First-principles data

Ag4Al3GaS8 (C2) / HSE / Ga–neighbour distance averaged over the 4 closest atoms 2.286 Å / Al–neighbour distance averaged over the 4 closest atoms 2.260 Å
Ga4N3P (Cm) / r²SCAN / Ga–neighbour distance averaged over the 4 closest atoms 2.061 Å